Calculated properties

Within r2SCAN, ZrAgInSn [Pmmm] is found to have a convex hull distance ΔE_hull of 52 meV atom⁻¹, a cohesive energy of 3.84 eV atom⁻¹, a density of states at the Fermi level of 0.35 per eV per atom, a bare Sommerfeld coefficient of 3.32 mJ/(mol K²), a calculated density of 8.56 g/cm3 and a heat of formation with spin-orbit effects included of -0.285 eV atom⁻¹. Within r2SCAN, Ba2CuO2Se [P4/mmm] is found to have a constant-volume heat capacity at 50 K of 45.0 J/(mol K), a constant-volume heat capacity at 100 K of 89.4 J/(mol K), a constant-volume heat capacity at 200 K of 125.4 J/(mol K), a constant-volume heat capacity at 298 K of 137.4 J/(mol K), a constant-volume heat capacity at 600 K of 146.4 J/(mol K) and a constant-volume heat capacity at 1000 K of 148.2 J/(mol K). Ti3MoCN [Amm2] was studied in PBEsol+DMFT, where its Sommerfeld coefficient γ equals 9.108 mJ/(mol K²). CaRhZn [Imma] was studied in PBEsol+DMFT, where its Sommerfeld coefficient γ equals 3.336 mJ/(mol K²). Within r2SCAN, CuMnSbS4 [Imma] is found to have a constant-volume heat capacity at 50 K of 43.4 J/(mol K), a constant-volume heat capacity at 100 K of 100.8 J/(mol K), a constant-volume heat capacity at 200 K of 148.4 J/(mol K), a constant-volume heat capacity at 298 K of 161.7 J/(mol K), a constant-volume heat capacity at 600 K of 171.5 J/(mol K) and a constant-volume heat capacity at 1000 K of 173.6 J/(mol K). Pt8Pd2ZnHg [I4/mmm] was studied in PBEsol+DMFT, where its Sommerfeld coefficient γ equals 43.64 mJ/(mol K²). Within r2SCAN, CaPd2Al [P63/mmc] is found to have a convex hull distance ΔE_hull of 50 meV atom⁻¹, a cohesive energy of 4.27 eV atom⁻¹, a density of states at the Fermi level of 0.39 per eV per atom, a bare Sommerfeld coefficient of 3.68 mJ/(mol K²) and a calculated density of 5.97 g/cm3. Within PET-OMat, harmonic, on a structure that the potential relaxed and DFT didn't, Nd2Tb4O8(O2) [P2/m] is found to have an upper edge divided by lower edge of the lowest-frequency gap in the phonon spectrum computed with a machine-learning force field (1 without a gap) of 1.41, a vibrational zero-point energy calculated with a machine learning force field of 53.9 meV atom⁻¹ and a vibrational entropy at 298 K by a learned potential of 392 J/(mol K). Ba3In3Sn [C2/m] was studied in r2SCAN, where its convex hull distance ΔE_hull equals 100 meV atom⁻¹, its cohesive energy equals 2.97 eV atom⁻¹, its density of states at the Fermi level equals 0.53 per eV per atom, its bare Sommerfeld coefficient equals 8.68 mJ/(mol K²), its calculated density equals 5.47 g/cm3 and its heat of formation with spin-orbit effects included equals -0.612 eV atom⁻¹. Zr2PtN [Cmcm] was studied in r2SCAN, where its convex hull distance ΔE_hull equals 115 meV atom⁻¹, its cohesive energy equals 6.93 eV atom⁻¹, its density of states at the Fermi level equals 0.70 per eV per atom, its bare Sommerfeld coefficient equals 6.60 mJ/(mol K²), its calculated density equals 10.51 g/cm3 and its heat of formation with spin-orbit effects included equals -1.458 eV atom⁻¹. Sc6CuSn2 [P-62m] was studied in r2SCAN, where its convex hull distance ΔE_hull equals 27 meV atom⁻¹, its cohesive energy equals 4.33 eV atom⁻¹, its density of states at the Fermi level equals 0.63 per eV per atom, its bare Sommerfeld coefficient equals 13.50 mJ/(mol K²), its calculated density equals 4.69 g/cm3 and its heat of formation with spin-orbit effects included equals -0.490 eV atom⁻¹. Within r2SCAN, SrCaAl4 [F-43m] is found to have a convex hull distance ΔE_hull of 18 meV atom⁻¹, a cohesive energy of 3.35 eV atom⁻¹, a density of states at the Fermi level of 0.44 per eV per atom, a bare Sommerfeld coefficient of 6.18 mJ/(mol K²) and a calculated density of 2.92 g/cm3. double perovskite La2MgZrO6 was studied in r2SCAN, where its constant-volume heat capacity at 50 K equals 34 J/(mol K), its constant-volume heat capacity at 100 K equals 88 J/(mol K), its constant-volume heat capacity at 200 K equals 166 J/(mol K), its constant-volume heat capacity at 298 K equals 202 J/(mol K), its constant-volume heat capacity at 600 K equals 236 J/(mol K) and its constant-volume heat capacity at 1000 K equals 244 J/(mol K). Sr2RhIrGe2 [Ibam] was studied in r²SCAN+rVV10, where its convex hull distance ΔE_hull equals 13 meV atom⁻¹, its cohesive energy equals 4.94 eV atom⁻¹, its density of states at the Fermi level equals 0.47 per eV per atom, its bare Sommerfeld coefficient equals 6.66 mJ/(mol K²), its calculated density equals 6.98 g/cm3 and its heat of formation with spin-orbit effects included equals -0.696 eV atom⁻¹. NaAcAu2P2 [P-3m1] was studied in r2SCAN, where its convex hull distance ΔE_hull equals 0.0 meV atom⁻¹, its cohesive energy equals 3.89 eV atom⁻¹, its density of states at the Fermi level equals 0.07 per eV per atom, its bare Sommerfeld coefficient equals 1.02 mJ/(mol K²), its calculated density equals 8.80 g/cm3 and its heat of formation with spin-orbit effects included equals -0.859 eV atom⁻¹. KH3Cl4 [R-3c] was studied in r2SCAN, where its vibrational entropy at 50 K equals 52.0 J/(mol K), its vibrational entropy at 100 K equals 115.2 J/(mol K), its vibrational entropy at 200 K equals 197.6 J/(mol K), its vibrational entropy at 298 K equals 254.4 J/(mol K), its vibrational entropy at 600 K equals 366.4 J/(mol K) and its vibrational entropy at 1000 K equals 456.8 J/(mol K). Within r²SCAN+U, Ce2U2O7 [Fd-3m] is found to have a convex hull distance ΔE_hull of 46 meV atom⁻¹, a density of states at the Fermi level of 0.017 per eV per atom, a bare Sommerfeld coefficient of 0.4 mJ/(mol K²), a calculated density of 8.33 g/cm3 and a DOS at E_F with SOC of 0.06 per eV per atom. Within r2SCAN, HfZr3Fe4 [P4/mmm] is found to have a convex hull distance ΔE_hull of 118 meV atom⁻¹, a cohesive energy of 5.31 eV atom⁻¹, a density of states at the Fermi level of 0.41 per eV per atom, a bare Sommerfeld coefficient of 7.68 mJ/(mol K²), a calculated density of 8.79 g/cm3 and a heat of formation with spin-orbit effects included of -0.057 eV atom⁻¹. Within r2SCAN, LaAu4Ga2Al [R-3m] is found to have a convex hull distance ΔE_hull of 84 meV atom⁻¹, a cohesive energy of 3.88 eV atom⁻¹, a density of states at the Fermi level of 0.34 per eV per atom, a bare Sommerfeld coefficient of 6.40 mJ/(mol K²), a calculated density of 11.58 g/cm3 and a heat of formation with spin-orbit effects included of -0.533 eV atom⁻¹. Within r2SCAN, YCu2S3 [C2/m] is found to have a convex hull distance ΔE_hull of 100 meV atom⁻¹, a cohesive energy of 4.53 eV atom⁻¹, a density of states at the Fermi level of 0.53 per eV per atom, a bare Sommerfeld coefficient of 7.44 mJ/(mol K²) and a calculated density of 4.54 g/cm3. Ba2Pt3CuSn4 [P-4m2] was studied in r2SCAN, where its convex hull distance ΔE_hull equals 19 meV atom⁻¹, its cohesive energy equals 4.55 eV atom⁻¹, its density of states at the Fermi level equals 0.47 per eV per atom, its bare Sommerfeld coefficient equals 11.1 mJ/(mol K²), its calculated density equals 9.63 g/cm3 and its heat of formation with spin-orbit effects included equals -0.723 eV atom⁻¹. ThRu2Si2 [I4/mmm] was studied in r2SCAN, where its vibrational entropy at 50 K equals 13.0 J/(mol K), its vibrational entropy at 100 K equals 43.5 J/(mol K), its vibrational entropy at 200 K equals 99.0 J/(mol K), its vibrational entropy at 298 K equals 141.0 J/(mol K), its vibrational entropy at 600 K equals 222.5 J/(mol K) and its vibrational entropy at 1000 K equals 285.0 J/(mol K). Mg3CdO4 [Cmmm] was studied in r2SCAN, where its vibrational entropy at 50 K equals 4.0 J/(mol K), its vibrational entropy at 100 K equals 24.8 J/(mol K), its vibrational entropy at 200 K equals 86.4 J/(mol K), its vibrational entropy at 298 K equals 143.2 J/(mol K), its vibrational entropy at 600 K equals 266.4 J/(mol K) and its vibrational entropy at 1000 K equals 364.0 J/(mol K). EuMn7O12 [Im-3] was studied in r²SCAN+U, where its convex hull distance ΔE_hull equals 6 meV atom⁻¹, its density of states at the Fermi level equals 0.36 per eV per atom, its bare Sommerfeld coefficient equals 17.0 mJ/(mol K²) and its calculated density equals 5.87 g/cm3. The (0001) surface of CrRh2 [P63/mmc] (12.7 Å film) was studied in PBEsol+DMFT, where its Sommerfeld coefficient γ equals 6.750 mJ/(mol K²). Within r2SCAN, Am2Pd2Zn [Immm] is found to have a convex hull distance ΔE_hull of 0.0 meV atom⁻¹, a cohesive energy of 3.49 eV atom⁻¹, a density of states at the Fermi level of 0.62 per eV per atom, a bare Sommerfeld coefficient of 7.35 mJ/(mol K²), a calculated density of 11.6 g/cm3 and a heat of formation with spin-orbit effects included of -0.651 eV atom⁻¹. CaCSbF [Pm] was studied in PET-MAD, harmonic, on a structure that the potential relaxed and DFT didn't, where its upper edge divided by lower edge of the lowest-frequency gap in the phonon spectrum computed with a machine-learning force field (1 without a gap) equals 1, its vibrational zero-point energy calculated with a machine learning force field equals 65.2 meV atom⁻¹ and its vibrational entropy at 298 K by a learned potential equals 110.0 J/(mol K). Within r2SCAN, Sc4OsCl4 [C2/c] is found to have a vibrational entropy at 50 K of 18.9 J/(mol K), a vibrational entropy at 100 K of 79.2 J/(mol K), a vibrational entropy at 200 K of 193.5 J/(mol K), a vibrational entropy at 298 K of 273.6 J/(mol K), a vibrational entropy at 600 K of 424.8 J/(mol K) and a vibrational entropy at 1000 K of 538.2 J/(mol K). MgBi2 [C2/m] was studied in r²SCAN+rVV10, where its convex hull distance ΔE_hull equals 125 meV atom⁻¹, its cohesive energy equals 2.35 eV atom⁻¹, its density of states at the Fermi level equals 0.40 per eV per atom, its bare Sommerfeld coefficient equals 2.85 mJ/(mol K²), its calculated density equals 8.55 g/cm3 and its heat of formation with spin-orbit effects included equals -0.033 eV atom⁻¹. Within r2SCAN, Y3HfN4 [Cmmm] is found to have a constant-volume heat capacity at 50 K of 22.4 J/(mol K), a constant-volume heat capacity at 100 K of 68.0 J/(mol K), a constant-volume heat capacity at 200 K of 132.8 J/(mol K), a constant-volume heat capacity at 298 K of 162.4 J/(mol K), a constant-volume heat capacity at 600 K of 188.8 J/(mol K) and a constant-volume heat capacity at 1000 K of 195.2 J/(mol K). HfZr3Si4 [Pm] was studied in r2SCAN, where its convex hull distance ΔE_hull equals 1 meV atom⁻¹, its cohesive energy equals 6.21 eV atom⁻¹, its density of states at the Fermi level equals 0.21 per eV per atom, its bare Sommerfeld coefficient equals 4.00 mJ/(mol K²), its calculated density equals 6.71 g/cm3 and its heat of formation with spin-orbit effects included equals -0.949 eV atom⁻¹. Mo2P [I4/mcm] was studied in PBEsol+DMFT, where its Sommerfeld coefficient γ equals 5.976 mJ/(mol K²).